Simulation summary

crystal	symmetry	method	unscreened Drude ħω_p [eV]	smallest eigenvalue of the unscreened plasma frequency tensor [eV]	energy of the lowest plasmon mode [eV]	plasmonic quality factor −ε1/ε2 at 633 nm	solar energy absorption of an opaque layer [%]	luminous transmittance T_lum for a 10 nm thin film [%]
Ba2Au4InSi3	P-4m2	DFT (r2SCAN)	4.97	4.39	11.97	0.13	40	30